Computed values

Calculations on Rb2Tl2Se5 (space group C2/c) with r²SCAN+rVV10 yield a magnetic moment of 0.00 μB per formula unit. With DFT-PBEsol, we obtain for TaVSe5 (space group P2/m) (remark: another spin order may be lower) a magnetic moment of 0.56 μB per formula unit.